Computed values

Calculations on Ba2CaIn3Sn4 (P-4m2, tetragonal) with r2SCAN yield a dip position in the reflection spectrum of 480 nm and a R_min at the reflectivity dip of 51 %. With r2SCAN, we obtain for HoTiGe (P4/nmm, tetragonal) a dip position in the reflection spectrum of 720 nm and a R_min at the reflectivity dip of 41 %. Calculations on Ti4CuSnN2 (P-6m2, hexagonal) with r2SCAN yield a dip position in the reflection spectrum of 660 nm and a R_min at the reflectivity dip of 50 %. With r2SCAN, we obtain for NbAuAl (I4mm, tetragonal) a dip position in the reflection spectrum of 520 nm and a R_min at the reflectivity dip of 50 %. Calculations on Ti5Ir6Zn (Immm, orthorhombic) with r2SCAN yield a dip position in the reflection spectrum of 470 nm and a R_min at the reflectivity dip of 54 %. Calculations on CsPd2Bi (Pmmn, orthorhombic) with r2SCAN+rVV10 yield a dip position in the reflection spectrum of 550 nm and a R_min at the reflectivity dip of 35 %. Calculations on CrHfN2 (R-3m, rhombohedral) with r2SCAN yield a dip position in the reflection spectrum of 660 nm and a R_min at the reflectivity dip of 21 %. With r2SCAN, we obtain for Mg3Pd3In (R-3m) a dip position in the reflection spectrum of 440 nm and a R_min at the reflectivity dip of 37 %. With r2SCAN, we obtain for LiZrSe2 (P-3m1, trigonal) a dip position in the reflection spectrum of 740 nm and a R_min at the reflectivity dip of 10 %. Calculations on BaCaPd (P21/m, monoclinic) with r2SCAN yield a dip position in the reflection spectrum of 420 nm and a R_min at the reflectivity dip of 34 %. Calculations on Sr6Ag5In (Immm, orthorhombic) with r2SCAN yield a dip position in the reflection spectrum of 580 nm and a R_min at the reflectivity dip of 36 %. Calculations on LaPd2Sn2 (I4/mmm, tetragonal) with r2SCAN yield a dip position in the reflection spectrum of 470 nm and a R_min at the reflectivity dip of 30 %. With r2SCAN, we obtain for ordered YSn0.5Si0.5 (P21/m, monoclinic) a dip position in the reflection spectrum of 690 nm and a R_min at the reflectivity dip of 40 %. With r2SCAN, we obtain for Mg6ZnGa5 (Cmmm) a dip position in the reflection spectrum of 550 nm and a R_min at the reflectivity dip of 69 %. Calculations on Hf5Ru6In (Immm, orthorhombic) with r2SCAN yield a dip position in the reflection spectrum of 480 nm and a R_min at the reflectivity dip of 46 %. Calculations on BaGeSi (Pmmm, orthorhombic) with r2SCAN yield a dip position in the reflection spectrum of 740 nm and a R_min at the reflectivity dip of 31 %. With r2SCAN, we obtain for Ca2PdSn2 (P4/mbm, tetragonal) a dip position in the reflection spectrum of 510 nm and a R_min at the reflectivity dip of 49 %. With r2SCAN+rVV10, we obtain for Y6AuTe3Se2 (C2/m) a dip position in the reflection spectrum of 420 nm and a R_min at the reflectivity dip of 23 %. With r2SCAN, we obtain for Sc5TiRu6 (Immm, orthorhombic) a dip position in the reflection spectrum of 710 nm and a R_min at the reflectivity dip of 33 %. Calculations on Hf4RuRh3 (I4/mmm) with r2SCAN yield a dip position in the reflection spectrum of 500 nm and a R_min at the reflectivity dip of 37 %. With r2SCAN, we obtain for Sc5Ni4Pd (P4/mmm, tetragonal) a dip position in the reflection spectrum of 550 nm and a R_min at the reflectivity dip of 32 %. Calculations on HfZrCu4Al2 (P-6m2, hexagonal) with r2SCAN yield a dip position in the reflection spectrum of 690 nm and a R_min at the reflectivity dip of 47 %. With r2SCAN, we obtain for Chevrel-phase Mo3Te4 a dip position in the reflection spectrum of 520 nm and a R_min at the reflectivity dip of 37 %. Calculations on MgZr2Ga2 (P4/mbm, tetragonal) with r2SCAN yield a dip position in the reflection spectrum of 460 nm and a R_min at the reflectivity dip of 46 %.